Simulation summary

We ran r²SCAN on Bi2MoO6 (I-42m) and found that its electron effective mass for density of states calculations is 2.0 m₀, its conduction band effective density of states N_c at room temperature is 7.4e+19 cm⁻³, its ΔE to next CB is 0.69 eV, its hole effective mass m_h* is 5.5 m₀, its hole density-of-states effective mass is 20 m₀ and its 300 K effective density of valence-band states N_V is 2.2e+21 cm⁻³.